Simulation summary

* Sr3Fe2TeO9 (P-3c1): r2SCAN+U electron effective mass in the ab plane 3.1 m₀, electron effective mass me* along the c direction 9.3 m₀
* monoclinic Br6 Rb1 Ti2 (No. 12): r2SCAN+U+rVV10 b-axis electron effective mass 2.8 m₀, effective electron mass in the a direction 2.9 m₀
* triclinic C₄H₈N₁₀O₆ (No. 2): r2SCAN+rVV10 effective electron mass in the a direction 5.3 m₀
* trigonal K3 O8 S2 Tl1 (No. 164): r²SCAN electron effective mass in the ab plane 1.2 m₀, electron effective mass me* along the c direction 2.3 m₀
* C16H14O4S (P-1): r2SCAN+rVV10 me* (16° from [101]) 19 m₀, conduction-band effective mass 23° off the bc-plane normal 36 m₀, electron effective mass at 13° from the normal to the ac plane 42 m₀
* Na2NdSmS4 (P2/m): r²SCAN electron effective mass at 7° from the c axis 0.51 m₀, b-axis electron effective mass 0.54 m₀, conduction-band effective mass 7° off the bc-plane normal 0.73 m₀
* CeScCl5 (P21/m): r2SCAN+U b-axis electron effective mass 18 m₀
* monoclinic Ce1 La2 S6 Tl3 (No. 12): r2SCAN+rVV10 conduction-band effective mass 4° off the bc-plane normal 6.3 m₀, electron effective mass at 4° from the c axis 9.6 m₀, b-axis electron effective mass 12 m₀
* rhombohedral K4 Pu3 S8 Sc1 (No. 166): r2SCAN+rVV10 electron effective mass in the ab plane 6.0 m₀
* triclinic Ag1 S1 Te1 (No. 1): r2SCAN+rVV10 me* at 12° from b 0.13 m₀, me* (12° from [11̄1]) 0.46 m₀, conduction-band effective mass 16° off the bc-plane normal 0.73 m₀
* rhombohedral Rb3 S8 Tb3 Te1 (No. 166): r2SCAN+rVV10 electron effective mass in the ab plane 0.39 m₀, electron effective mass me* along the c direction 1.4 m₀
* CaGa2Te4 (Cccm): r2SCAN+rVV10 effective electron mass in the a direction 0.22 m₀, electron effective mass me* along the c direction 0.24 m₀, b-axis electron effective mass 0.25 m₀
* orthorhombic Cd1 Cs1 Pr1 Te3 (No. 63): r2SCAN+rVV10 effective electron mass in the a direction 0.26 m₀, electron effective mass me* along the c direction 1.4 m₀, b-axis electron effective mass 1.8 m₀
* triclinic C₁₁H₁₁F₅O₃S (No. 2): r2SCAN+rVV10 electron effective mass at 10° from the c axis 8.2 m₀, conduction-band effective mass 12° off the bc-plane normal 41 m₀
* MgMnScS4 (C2/c): r²SCAN electron effective mass in a direction tilted 15 degrees from the perpendicular to the ab plane 0.54 m₀, b-axis electron effective mass 1.1 m₀, electron m* at 15° relative to the a axis 1.2 m₀
* Mg2CdIO6 (R3): r²SCAN electron effective mass in the ab plane 0.86 m₀, electron effective mass me* along the c direction 2.3 m₀
* rhombohedral Ba1 O6 Sr2 Te1 (No. 148): r²SCAN electron effective mass in the ab plane 0.46 m₀, electron effective mass me* along the c direction 0.48 m₀
* orthorhombic C₆H₁₂Cl₂GeSe₂ (No. 36): r2SCAN+rVV10 electron effective mass me* along the c direction 0.63 m₀, effective electron mass in the a direction 2.7 m₀, b-axis electron effective mass 5.1 m₀
* monoclinic H1 Li1 O6 P2 (No. 15): r²SCAN electron effective mass at 9° from the c axis 0.51 m₀, b-axis electron effective mass 0.60 m₀, conduction-band effective mass 9° off the bc-plane normal 0.65 m₀
* monoclinic Cl4 F2 Rb2 Zr1 (No. 12): r2SCAN+rVV10 b-axis electron effective mass 1.1 m₀, me* (21° from [101̄]) 8.5 m₀
* C14H16N2OPd (P-1): r2SCAN+rVV10 me* (5° from [11̄0]) 8.7 m₀, electron effective mass at 10° from the c axis 11 m₀
* trigonal Cl6 Fr2 Pu1 (No. 164): r2SCAN+rVV10 electron effective mass me* along the c direction 17 m₀
* C10H13N5O4 (P21): r2SCAN+rVV10 effective electron mass in the a direction 7.4 m₀, b-axis electron effective mass 24 m₀
* monoclinic Br1 Cl2 La1 (No. 11): r2SCAN+rVV10 me* (2° from [101]) 31 m₀, electron effective mass along [101̄] 43 m₀, b-axis electron effective mass 47 m₀